a fit to the RPA's screening (on r²SCAN's bands) gives TlGaO<sub>2</sub> (C2) a range-separation parameter μ of 1.31 Å⁻¹. a fit to the RPA's screening (on r²SCAN's bands) gives Ca3Cd2As2S2 (R-3m) a range-separation parameter μ of 1.24 Å⁻¹. a fit to the RPA's screening (on r²SCAN's bands) gives Bi<sub>2</sub>Se<sub>2</sub>S (Pnma) a range-separation parameter μ of 1.20 Å⁻¹. a fit to the RPA's screening (on r²SCAN's bands) predicts that Sr4Ge3O10 (I4/mmm) has a range-separation parameter μ of 1.46 Å⁻¹. a fit to the RPA's screening (on r²SCAN's bands) predicts that CuMg<sub>2</sub>GaS<sub>4</sub> (Pmn2<sub>1</sub>) has a range-separation parameter μ of 1.24 Å⁻¹. a fit to the RPA's screening (on r²SCAN's bands) gives InSi<sub>2</sub>P (Pmn2<sub>1</sub>) a range-separation parameter μ of 1.21 Å⁻¹. a fit to the RPA's screening (on r²SCAN's bands) gives LuAlB<sub>2</sub>O<sub>6</sub> (C2/c) a range-separation parameter μ of 1.55 Å⁻¹. a fit to the RPA's screening (on r²SCAN's bands) predicts that YMoN2 (P-1) has a range-separation parameter μ of 1.49 Å⁻¹. a fit to the RPA's screening (on r²SCAN's bands) gives ilmenite-type MgSnO<sub>3</sub> a range-separation parameter μ of 1.44 Å⁻¹.